First-principles data

We ran r2SCAN on orthorhombic CaInGaO4 (space group Pnma) and found that its bulk modulus is 114 GPa.
We ran r2SCAN+rVV10 on monoclinic BiSc6Te5 (space group C2/m) and found that its elastic constant (C46) is 26.0 GPa.
We ran r2SCAN on cubic Sr7Ca (space group Fm-3m) and found that its permittivity at 633 nm (ε1) is -8.9 and its permittivity at 633 nm (ε2) is 5.8.
When trigonal LiMnFeF6 (space group P321) is calculated with r2SCAN+U shifted to the HSE06 gap, the refractive index at long wavelengths is 1.57, the electronic permittivity is 2.47, the refractive index at 589 nm is 1.62, the birefringence at long wavelengths is 0.006, the birefringence at 589 nm is 0.002 and the Abbe number is 13.
When electrons in tetragonal DyAgTe2 (space group P-42_1m) is calculated with HSE06, the highest power factor over relaxation time (300 K) is 11 ×10¹⁰ W/(m K² s), the highest power factor over relaxation time (600 K) is 38 ×10¹⁰ W/(m K² s) and the highest power factor over relaxation time (900 K) is 71 ×10¹⁰ W/(m K² s).
We ran r2SCAN+SOC on the neutral V_F defect (next to 1 Ag) in triclinic SrAg2BiF8 (space group P-1) (simulation box of 36 atoms) and found that its density of states within about 0.4 eV of the Fermi level is 0.501 states/eV per atom.
When orthorhombic GdSI (space group Pmmn) is calculated with r2SCAN+rVV10, the hole density of states mass is 1.9 m_e, the effective density of valence states at 300 K is 6.5e+19 per cm³ and the distance to the next valence band of its spin is 0.00 eV.
We ran HSE06 on monoclinic Cs2Ag2CrTe4 (space group C2/m) and found that its formation energy is -0.61 eV/atom.
When the Ni_i defect in orthorhombic ZrO2 (space group Pca2_1) is calculated with DD-RSH-CAM, the transition level above valence band (+4/+3) is 0.34 eV, the transition level below conduction band (+4/+3) is 6.10 eV, the transition level above valence band (+3/+2) is 0.58 eV, the transition level below conduction band (+3/+2) is 5.87 eV, the transition level above valence band (+2/+1) is 4.65 eV and the transition level below conduction band (+2/+1) is 1.79 eV.
We ran r2SCAN+rVV10 on BaSrMgS3 (space group Pnma) and found that its rms displacement along one axis at 298 K (Ba) is 0.097 Å, its rms displacement along one axis at 298 K (Sr) is 0.100 Å, its rms displacement along one axis at 298 K (Mg) is 0.096 Å and its rms displacement along one axis at 298 K (S) is 0.100 Å.
When orthorhombic Ba3Ag4Al4 (space group Cmcm) is calculated with r2SCAN, the nearest neighbours (Ag–Al) is 2.56 Å and the nearest neighbours (Ba–Ag) is 3.33 Å.
When orthorhombic MnInTiS3 (space group Cmcm) is calculated with r2SCAN, the volume is 19.5 Å³/atom.
When Cs5TcO4F2 (space group Amm2) is calculated with r2SCAN+rVV10, the mean Bader basin volume (Cs) is 35.0 Å³, the mean Bader basin volume (Tc) is 13.9 Å³, the mean Bader basin volume (O) is 18.6 Å³ and the mean Bader basin volume (F) is 17.7 Å³.
We ran PET-OMat-S (machine-learned potential) on hexagonal Ta2NiAl3 (space group P6_3/mmc) and found that its formation energy is -0.46 eV/atom.
When tetragonal La2SbTe3 (space group P-4m2) is calculated with r2SCAN, intrinsic part, bands filled at 300 K, the spin Hall conductivity in r2SCAN is -33 ħ/e S/cm and the spin Hall conductivity in r2SCAN with the spin along its own flow is 55 ħ/e S/cm.
We ran r2SCAN with HSE06 band edges on the F_O defect in paralstonite BaCa(CO3)2 (6g site at (0.18, 0.65, 0.18)) and found that its zero phonon line (electron capture at charge 0) is 3.28 eV, its relaxation energy (electron capture at charge 0) is 2.90 eV, its mean phonon energy (electron capture at charge 0) is 69 meV, its lower bound on the Huang Rhys factor (electron capture at charge 0) is 41.9 and its classical barrier to nonradiative capture (electron capture at charge 0) is 0.01 eV.